Calculated properties

HISS run on FrLiCuPo2 [I-4m2] finished: volume = 32.6 Å3/atom
DFT-PBEsol run on Co4Si [I4/m], -0.5% uniaxial strain along [001] finished: volume = 10.3 Å3/atom
DFT-r2SCAN run on LaNb4C4 [I4/m] finished: volume = 14.3 Å3/atom
DFT-HSE06 run on Sc2GeS [I-42d] finished: volume = 26.6 Å3/atom
PET-OMat-S (machine-learned potential) run on InGa3As2P2 [Pmm2] finished: volume = 23.6 Å3/atom
r2SCAN+U run on AlV3O6F2 [Cm] finished: volume = 11.3 Å3/atom
SG4 run on Ag2In2S3Te [C2] finished: volume = 25.8 Å3/atom
PET-OMAD-S (machine-learned potential) run on Y3CuSi2Al3 [P-62m] finished: volume = 18.6 Å3/atom
MS0 run on Hf2Ru [P4/mmm] finished: volume = 18.1 Å3/atom
MACE-MPA-0 (machine-learned potential) run on ScIn3AlN5 [Imm2], +3% biaxial strain in the (001) plane finished: volume = 14.7 Å3/atom
DFT-HSE06 run on Sr2Au2AsPO8 [Amm2] finished: volume = 14.8 Å3/atom
r2SCAN+rVV10 run on CsRb2KBr4 [P2/m] finished: volume = 40.7 Å3/atom
PET-OMAD-S (machine-learned potential) run on CsBeBr2Cl [Cmc2_1] finished: volume = 32.0 Å3/atom
DFT-PBEsol run on YB6 [Pm-3m], +1% uniaxial strain along [111] finished: volume = 9.7 Å3/atom
DFT-r2SCAN run on Ca3RuN3 [P6_3/m] finished: volume = 16.4 Å3/atom
r2SCAN+rVV10 run on MnGe4Te2 [P-3m1] finished: volume = 25.6 Å3/atom
DFT-r2SCAN run on Pr6Ni2N [C2/m] finished: volume = 26.4 Å3/atom
DFT-r2SCAN run on La3SbO7 [Cmcm] finished: volume = 15.3 Å3/atom
DFT-r2SCAN run on ScPt2Zn [Pmmn] finished: volume = 15.8 Å3/atom
r2SCAN+rVV10 run on Zr2SiSe6 [P2_1/c] finished: volume = 25.9 Å3/atom
r2SCAN+rVV10 run on SrYCuSe3 [P2_1/m] finished: volume = 25.0 Å3/atom
DFT-HSE06 run on Cu2SiO3 [Cmc2_1] finished: volume = 12.7 Å3/atom
DFT-PBEsol run on Pd6NiIn2 [C2/m] finished: volume = 15.2 Å3/atom
r2SCAN+rVV10 run on AuSnAs [C2] finished: volume = 24.4 Å3/atom